Calculated properties

Formula & Symmetry & Theory & Remark & Magnetic moment [μB/formula unit] \\
\hline
WRh3As5 & P-4c2 & r2SCAN+rVV10 & - & 0.00 \\
ZnCdBaF$_6$ & Cmcm & r2SCAN meta-GGA & - & 0.00 \\
NbGa$_3$Ba$_3$Si$_2$O$_{14}$ & P321 & r2SCAN meta-GGA & - & 0.00 \\
Fe$_2$Tm$_3$Ge$_3$ & Cmcm & r2SCAN meta-GGA & 4f moments left out & 0.00 \\
Cs$_9$Rb$_{10}$InN$_{60}$ & P1 & r2SCAN+rVV10 & - & 0.00 \\
Fe$_4$As$_3$ & C2/m & r2SCAN meta-GGA & - & 0.00 \\
Sn$_8$Ca$_3$NaP$_8$ & R-3m & r2SCAN meta-GGA & - & 0.00 \\
Ga$_2$BaGeSe$_6$ & P1 & r2SCAN meta-GGA & - & 0.00 \\
Au$_5$NiCaAs$_3$ & Pmn2$_1$ & r2SCAN meta-GGA & - & 0.00 \\
Sn$_2$CoMn & P2/m & DFT (PBEsol) & another spin order may be lower & 2.71 \\
SrMg5Pt2 & Immm & r2SCAN+rVV10 & - & 0.00 \\
Zn$_3$Rh$_4$Sb & I4/mmm & r2SCAN meta-GGA & - & 0.00 \\
SnCa$_2$PF$_3$ & Pmmn & r2SCAN meta-GGA & - & 0.00 \\
VAg$_2$BaS$_4$ & I222 & HSE06 hybrid DFT & - & 1.00 \\
Hg$_2$Nb$_4$C$_3$ & P-3m1 & r2SCAN+rVV10 & - & 0.00 \\
SnRhCuS$_4$ & P4$_1$22 & HSE06 hybrid DFT & - & 0.00 \\
TaVSSe3 & P3m1 & rev-vdW-DF2 & - & 0.44 \\
MoGeO4 & I41md & DFT (PBEsol) & - & 1.62 \\
IrOs$_{11}$Si$_{12}$ & P4/mmm & r2SCAN meta-GGA & - & 0.00 \\
Cu2BeGeTe4 & I-4 & HSE06+D3 & - & 0.00 \\
half-Heusler BiNiSc & F-43m & r2SCAN meta-GGA & - & 0.00 \\
WSeBr$_4$ & I4 & r2SCAN+D4 & - & 0.00 \\
Ba2CoNiO5 & P4/mmm & DFT (PBEsol) & another spin order may be lower & 4.46 \\
LaCrO4 & P6222 & r2SCAN+U & - & 1.00 \\
AlVSb & P3$_1$12 & TPSS & another spin order may be lower & 0.58 \\
Mn2Al5Ga & Pnnm & r2SCAN meta-GGA & another spin order may be lower & 2.0 \\
RhIrCa$_2$O$_6$ & C2/m & vdW-DF-C09 & - & 0.00 \\
V5CoB12 & P6/mmm & r2SCAN meta-GGA & - & 1.85 \\
Al$_3$Mn$_4$Ti$_2$ & P-3m1 & MN15-L & doubtful; other calculations of this phase find no net moment & 8.65 \\
pyrochlore Ti$_2$Yb$_2$O$_7$ & - & BEEF-vdW & - & 2.00 \\
Mn3Pt4Al & I4/mmm & r2SCAN meta-GGA & - & 0.00 \\
Sn$_2$RbSb$_2$ & R-3m & r2SCAN+rVV10 & - & 0.00 \\